Q: What does r²SCAN give for YPd2Ge in Pnma?
A: The CIE L* is 78, the CIELAB red-green coordinate a* is -2, the yellowness (b*) is 7 and the chroma (C*ab) is 8.

Task: estimate the r²SCAN result for Ga4N3P in Pm.
Answer: avg. 1NN shell distance (Ga site) 2.001 Å

Q: What does r²SCAN give for ScMgCu2 in Fm-3m?
A: The scandium 3d occupation number per atom is 2.2, the mean energy of the filled scandium 3d states measured from the Fermi level is -1.83 eV, the copper 3d occupation number per atom is 9.7 and the mean energy of the filled copper 3d states measured from the Fermi level is -3.20 eV.

Task: estimate the r²SCAN+rVV10 result for fcc Au(100)/tetragonal NaMgAs(001) (remark: this method failed a lab check: work of separation).
Answer: work of separation W_sep 1.02 J m-2

Q: What does r²SCAN give for Mn at the Ti position (Mn_{Ti}) in tetragonal TiNb2Al2 in P4/mbm, no. 127 (1/6 substitution)?
A: The D(E) averaged from about 0.4 eV below to about 0.4 eV above EF is 0.725 states/eV per atom, the spin polarization P close to the Fermi level is 2.29 % and the largest local magnetic moment (spin contribution) is 3.897 Bohr magnetons.

Task: estimate the r²SCAN result for orthorhombic Ba2CaAl2Ge2 in Immm, no. 71.
Answer: 450 nm reflectance 45 %, 550 nm reflectance 44 %, 633 nm reflectance 46 % and 650 nm reflectance 45 %

Task: estimate the r²SCAN+rVV10 result for fluorite-type PrH2(111)/cubic Ge(111), lattice match 3 (remark: this method failed a lab check: work of separation).
Answer: work of separation W_sep 1.89 J m-2

Task: estimate the r²SCAN result for tetragonal YPt2GeSi in P4/nmm, no. 129.
Answer: distance between the nearest platinum and silicon atoms 2.34 Å, distance between the nearest platinum and germanium atoms 2.53 Å and distance between the nearest yttrium and platinum atoms 3.19 Å